cesium vanadium oxide Cs₃V₇O₁₆ in Cm, monoclinic
functional: r²SCAN+U
remark: the magnetic order is undecided
total magnetic moment per atom: 0.23 μ_B/atom

cesium silver copper bromide Cs₂AgCuBr₆ in I4/mmm, tetragonal
functional: r²SCAN+rVV10
total magnetic moment per atom: 0.00 μ_B/atom

scheelite-type RbOsO₄
functional: DFT (r2SCAN)
total magnetic moment per atom: 0.00 μ_B/atom

gadolinium palladium selenide Gd₂PdSe₄ in I-42d, tetragonal
functional: DFT (r2SCAN)
total magnetic moment per atom: 0.00 μ_B/atom

Nb₅Si₃C Nowotny phase
functional: DFT (r2SCAN)
total magnetic moment per atom: 0.00 μ_B/atom

ScIn₂P₃S₁₂ in I-4, tetragonal
functional: r²SCAN+rVV10
total magnetic moment per atom: 0.00 μ_B/atom

γ-TiAl in P4/mmm
functional: DFT (r2SCAN)
remark: the magnetic order is undecided
total magnetic moment per atom: 0.00 μ_B/atom

sodium cobalt oxide Na₅Co₃O₈ in P1, triclinic
functional: r²SCAN+U
total magnetic moment per atom: 0.12 μ_B/atom

CaLaNiN2 in Cmcm
functional: DFT (r2SCAN)
total magnetic moment per atom: 0.10 μ_B/atom

lutetium scandium gold germanide LuScAu₂Ge₂ in P3m1, trigonal
functional: DFT (r2SCAN)
total magnetic moment per atom: 0.00 μ_B/atom

As₈S₁₄ in P-1, triclinic
functional: r²SCAN+D4
total magnetic moment per atom: 0.00 μ_B/atom

V-Ni-Sn compound V₆NiSn in Pm-3, cubic
functional: DFT (r2SCAN)
total magnetic moment per atom: 0.48 μ_B/atom

Mg-Ni-In compound Mg₂Ni₂In in P4/mbm, tetragonal
functional: DFT (r2SCAN)
total magnetic moment per atom: 0.00 μ_B/atom

strontium tellurite in R3m, rhombohedral
functional: DFT (r2SCAN)
total magnetic moment per atom: 0.00 μ_B/atom

Lu-Pd-Au compound LuPd₂Au in P4₂/mmc, tetragonal
functional: DFT (r2SCAN)
total magnetic moment per atom: 0.00 μ_B/atom

Mg-Au-Ga compound Mg₂AuGa₃ in Cmcm, orthorhombic
functional: DFT (r2SCAN)
total magnetic moment per atom: 0.00 μ_B/atom

Cd₄OF₆ in P4₂/nmc, tetragonal
functional: DFT (r2SCAN)
total magnetic moment per atom: 0.00 μ_B/atom

Nb-Hg-In compound Nb₆HgIn in I4/mmm, tetragonal
functional: DFT (r2SCAN)
total magnetic moment per atom: 0.00 μ_B/atom

Cu₂SnBr₃Cl₃ in R3, rhombohedral
functional: hybrid DFT (HSE06)
total magnetic moment per atom: 0.00 μ_B/atom

Li₂S₂O₆ in R-3, rhombohedral
functional: DFT (r2SCAN)
total magnetic moment per atom: 0.00 μ_B/atom

lead tungsten oxide PbW₃O₉ in Cmcm, orthorhombic
functional: DFT (r2SCAN)
total magnetic moment per atom: 0.00 μ_B/atom

Rb₆AuO₂I in Fm-3m, cubic
functional: DFT (r2SCAN)
total magnetic moment per atom: 0.00 μ_B/atom

Cs₂PdBr₂Cl₃ in P4/mmm, tetragonal
functional: HSEsol
total magnetic moment per atom: 0.00 μ_B/atom

CeReB4 in Pbam
functional: DFT (r2SCAN)
total magnetic moment per atom: 0.00 μ_B/atom